Mo2WNi3AlGe2 (Pm, #6) by PBEsol => cell volume V 119.1 Å³, number of formula units Z 1